Computed values

Compound; Symmetry; System; Functional; Remark; Result; observed
Xe; Im-3m; -; HSE06+BSE; -; "Eb (lowest direct exciton) 1.575 eV; energy of the lowest optically active exciton 5.804 eV; 589 nm refractive index with excitonic contributions included 1.598"; Xe (solid, Fm-3m): exciton binding energy = 1 eV (single crystal, n=1 Frenkel exciton), refractive index = 1.49 (at 488 nm, 60 K)
MgPb3Sn2S6; P3m1; -1.5% biaxial strain in the (0001) plane, other dimensions held; r²SCAN; -; computed bandgap 0.00 eV; -
Sc2MnH6; Fm-3m; -; r²SCAN; -; "largest atom-resolved magnetic moment 0.23 μB; net magnetization 0.11 T; magnitude of the spin polarisation P at the Fermi energy 60 %; FM stabilisation energy against the most favourable competing order 26 meV per magnetic atom"; -
Y6BiAs2Se3; C2/m; -; r²SCAN+rVV10; -; "hyperbolic window width 0.00 eV; interband ε2 averaged over 800–2500 nm 10"; -
WS2 (0001) (P6_3/mmc) on top of SbI3 (01-12) (R-3); -; -; r²SCAN+rVV10 with HSE06 band edges; -; "VBO (WS2 relative to SbI3) 0.729 eV; CBO (WS2 relative to SbI3) 0.0439 eV"; -
UOICl; R3m; -; r²SCAN+rVV10; -; "electron density-of-states effective mass 5.2 m_0; conduction-band effective DOS at 300 K 3e+20 cm^-3; splitting between the lowest CB and the next like-spin CB 0.07 eV; energy of the opposite-spin conduction band minimum above the CBM 0.86 eV; mh 7.4 m_0; density of states effective mass of holes 3.3 m_0"; -
YNiBi; P6_3mc; -; r²SCAN; -; "real permittivity ε′ at 633 nm 12; Im(ε) at 633 nm 27"; -
CaRh2Ge2; I4/mmm; -; MACE-MPA-0 (machine-learned potential); -; ΔHf -0.82 eV/atom; -
double perovskite strontium magnesium tungstate; I4/m; -; r²SCAN; -; "in-plane (ab) electron effective mass 1.7 m_0; electron mass parallel to the c-axis 0.92 m_0"; -
Tl2CdMnF6; Fm-3m; -; r²SCAN+U shifted to the HSE06 gap; -; "n(0) 1.77; electronic contribution to the dielectric constant 3.14; real part of the complex refractive index at 589 nm 1.81; Abbe coefficient 30; direct-transition absorption onset at α = 1 × 10⁴ cm⁻¹ 4.02 eV; computed blueshift of the absorption onset from the bandgap 0.61 eV"; -
AlB2N3; P63mc; -1.5% biaxial strain in the (0001) plane, other dimensions held; HSE06+BSE; -; "Eb (lowest direct exciton) 0.404 eV; energy of the lowest optically active exciton 5.998 eV; 589 nm refractive index with excitonic contributions included 2.186"; -
monoclinic hafnium(IV) oxide; -; (C_O + Nb_Hf) complex; r²SCAN; C_O–Nb_Hf(+5) may not be converged; metastable (+6/+5) charge transition level above the VBM 0.42 eV; -
Ba6Te5; C2/m; -; r²SCAN+rVV10; -; electron population outside the atomic regions per formula unit 0.42; -
LiAgC2; P-6m2; -3% biaxial strain in the (0001) plane; HSE; -; strain along the (0001) plane normal 0.036 %; -
Mg7In4; P-6m2; -; r²SCAN; -; "imaginary dielectric function ε2 (interband only) at 0.5 eV 57; imaginary dielectric function ε2 (interband only) at 0.75 eV 37; imaginary dielectric function ε2 (interband only) at 1 eV 29; imaginary dielectric function ε2 (interband only) at 1.25 eV 27; imaginary dielectric function ε2 (interband only) at 1.5 eV 44; imaginary dielectric function ε2 (interband only) at 2 eV 42"; -
Tl2O; R-3m; -; HSE; -; "assured valence-band Fermi surface complexity factor Nv*K* from HSE06 26.2; assured DOS mass md* for holes from HSE06 2.48 m_0; HSE06 conduction-band complexity factor 6.2; HSE06 electron effective mass along the lightest direction 0.16 m_0; largest principal electron effective mass (HSE06) 0.37 m_0; minimum same-k energy spacing from the lowest conduction band to the next near the conduction band minimum in HSE06 0.40 eV"; -
Hf (0001)/YOF (0001) (rhombohedral oxyfluoride structure); -; -; r²SCAN+rVV10; this method failed a lab check: a work of adhesion's change between two substrates; "work of separation 0.80 J m⁻²; effective work of adhesion min(W_sep, 2γ_metal) 0.80 J m⁻²; contact angle θ 129 °"; -
Sr2Pd; Pnma; -; G0W0 from r²SCAN; -; "G0W0 electron lifetime at 2 eV 3.5 fs; electron inelastic mean free path λ at 2 eV in the G0W0 approximation 0.8 nm"; -
Y4NiAl; P2_1/m; -; r²SCAN; -; "average Bader volume of Y 20.2 Å3; average Bader volume of Ni 32.0 Å3; average Bader volume of Al 40.5 Å3"; -
CuC3N7H4; P-1; -; r²SCAN+rVV10; -; computed bandgap 0.92 eV; -
Cs3Rb3VI8; R-3m; -; r²SCAN+U+rVV10; -; "5p orbital population per Cs atom (occupied states) 6.0; centroid of the occupied Cs 5p PDOS (E_VBM = 0) -7.98 eV; 4p orbital population per Rb atom (occupied states) 6.0; centroid of the occupied Rb 4p PDOS (E_VBM = 0) -10.44 eV; 3d orbital population per V atom (occupied states) 3.6; centroid of the occupied V 3d PDOS (E_VBM = 0) -0.53 eV"; -
dilithium cyanamide; I4/mmm; vanadium-for-Li substitution, in the growth that favours it most; r²SCAN with HSE06 band edges; -; "formation energy at the VBM for charge state +1 1.21 eV; formation energy at the VBM for charge state 0 4.47 eV; formation energy at the VBM for charge state -1 8.45 eV; formation energy at the VBM for charge state -2 13.29 eV"; -
ordered CsNa0.5Li0.5Te0.25Se0.75; Fmm2; at 6 GPa; B3LYP; -; lowest ω_opt(Γ) (< 0 if imaginary) 52.85 cm⁻¹; -
HfGe2 (021) (Cmcm)/AlGaAs2 (112) (P-4m2) [zincblende (110)] interface; -; -; r²SCAN+rVV10; -; "shortest interfacial contact distance 2.40 Å; dipole potential step across the interface 0.14 eV"; -
Hf3Ge2; P4/mbm; -; r²SCAN-L; -; atomic volume 18.8 Å³ per atom; -
CaAgBi; P6_3mc; small electron polaron; r²SCAN+rVV10; no self-trapped carrier was found; self-trapping energy EST 0.00 eV; -
CeSn2S4; Cmcm; -; r²SCAN; -; N(EF) including spin-orbit coupling 0.79 per eV per atom; -
LaSb (100) (Fm-3m)/TaB (010) (Cmcm) interface; -; -; r²SCAN+rVV10; -; "work of separation 3.40 J m⁻²; shortest interfacial contact distance 2.79 Å; ΔΦ (LaSb relative to TaB) -0.603 eV"; -
La2Cu2O2SeS; P4mm; -; HSE; -; "computed min. direct gap 2.79 eV; computed band gap including spin-orbit coupling 2.76 eV"; -
YSc15Zr4; P4/mmm; -; r²SCAN; -; largest sphere-integrated spin magnetic moment 0.55 μB; -
ScZrRh2; P4/mmm; -; HSE; doubtful; ⟨vF⟩ 4.427 10⁵ m/s; -
bismuth metasilicate; Cmc2_1; -; r²SCAN+rVV10; -; net magnetic moment μ 0.00 μ_B/atom; -